CoPd6Cu (space group Fm-3m)
functional: r2SCAN
magnetisation: 0.40 T
spin polarisation at Fermi level: -51 %

Mn2OF3 (space group Amm2)
functional: r2SCAN+U
magnetisation: 1.46 T
spin polarisation at Fermi level: 100 %